Calculated properties

r²SCAN+rVV10 run on MoS (C2/m) finished: volume of the unit cell = 2803 Å³, number of formula units Z = 80, volume per atom = 17.52 Å³
MACE-MPA-0 (machine-learned potential) run on Cr5Co (Cmmm) (remark: not the ground state) finished: volume of the unit cell (Z = 2) = 138.7 Å³, volume per atom = 11.55 Å³
r²SCAN+rVV10 run on Mg3NCl3 (Pm-3m) finished: volume of the unit cell (7 atoms) = 115.3 Å³, volume per atom = 16.47 Å³
DFT (r2SCAN) run on Ga4N2PAs (P3m1) finished: volume of the unit cell (Z = 1) = 128.6 Å³
DFT (LDA) run on MgLaNi2As2 (P-3m1) finished: volume of the unit cell = 98.94 Å³, number of atoms in the cell = 6
DFT (r2SCAN) run on KPbBP2O8 (Cc) finished: volume of the unit cell = 722.3 Å³, number of atoms in the cell = 52, volume per atom = 13.89 Å³
DFT (r2SCAN) run on double perovskite Ba2GdNbO6 (I4/m) finished: volume of the unit cell = 307.4 Å³, number of formula units Z = 2
DFT (r2SCAN) run on Ca2Y4HfTiP8 (C2/m) finished: volume of the unit cell = 685.0 Å³, number of formula units Z = 2, volume per atom = 21.41 Å³
DFT-PBEsol run on AuCu3-type LaSn3 finished: volume of the unit cell = 105.9 Å³, number of formula units Z = 1, volume per atom = 26.48 Å³
hybrid DFT (HSE06) run on Pb3Sn2S3Se2 (I4mm) finished: volume of the unit cell (Z = 2) = 545.8 Å³
DFT (r2SCAN) run on Ti5Sb3 (I4/mcm) finished: volume of the unit cell (Z = 4) = 597.7 Å³
DFT (r2SCAN) run on Ca2YIn2 (Pnma) finished: volume of the unit cell (20 atoms) = 582.4 Å³, volume per atom = 29.12 Å³
r²SCAN+SOC run on Mg2Ir2Al (Immm) finished: volume of the unit cell (10 atoms) = 168.6 Å³, volume per atom = 16.86 Å³
DFT-PBEsol run on Li8SO3 (Pm-3m) finished: volume of the unit cell (Z = 1) = 116.7 Å³
SCAN+rVV10 run on BaInSn4 (Immm) finished: volume of the unit cell (12 atoms) = 359.9 Å³
DFT (r2SCAN) run on CoCu3Al6 (P-3m1) finished: volume of the unit cell = 283.2 Å³, number of formula units Z = 2
EAM (force field) run on Mg2NiCu (Fm-3m) finished: volume of the unit cell = 271.0 Å³, number of atoms in the cell = 16
DFT (r2SCAN) run on ZrFe3Co2 (Imm2) finished: volume of the unit cell (Z = 2) = 158.8 Å³
r²SCAN+rVV10 run on NbTe3 (Cmcm) finished: volume of the unit cell (Z = 4) = 442.6 Å³, volume per atom = 27.66 Å³
DFT (r2SCAN) run on Ta2O5 (Cmmm) finished: volume of the unit cell = 193.0 Å³, number of atoms in the cell = 14
DFT-PBEsol run on AlHfZn4 (P6/mmm) finished: volume of the unit cell (Z = 1) = 92.35 Å³, volume per atom = 15.39 Å³
MACE-MPA-0+D3(BJ) (machine-learned potential) run on Na3SbS4 (I-43m) finished: volume of the unit cell = 355.4 Å³, number of atoms in the cell = 16
DFT (LDA) run on NiP2O6 (P-31m) (remark: not the ground state) finished: volume of the unit cell = 73.45 Å³, number of formula units Z = 1
MS0 run on Ru3As2 (P-3m1) finished: volume of the unit cell (5 atoms) = 75.00 Å³, volume per atom = 15.00 Å³
DFT (r2SCAN) run on Y5Ga4 (C2/m) finished: volume of the unit cell = 446.1 Å³, number of formula units Z = 2
DFT (r2SCAN) run on RbBF4 (P42/nmc) finished: volume of the unit cell (Z = 2) = 188.8 Å³
AM05 run on BaAl4 (I4/mmm) finished: volume of the unit cell (10 atoms) = 228.6 Å³
DFT (r2SCAN) run on NaNbF6 (R-3) finished: volume of the unit cell (hexagonal axes) = 399.6 Å³, number of formula units Z = 3
DFT (r2SCAN) run on D023 HfAl3 (I4/mmm) finished: volume of the unit cell (16 atoms) = 269.6 Å³
HSEsol run on CdIn2SnAs4 (I-42m) finished: volume of the unit cell (Z = 2) = 441.4 Å³
vdW-DF2 run on BiSbTe3 (C2/m) finished: volume of the unit cell (20 atoms) = 795.2 Å³
DFT (LDA) run on Rb2TeO4 (I-42m) finished: volume of the unit cell = 382.1 Å³, number of atoms in the cell = 14